DFT-r2SCAN run on orthorhombic HfTiNbC3 in Imm2 finished: bulk modulus = 273 GPa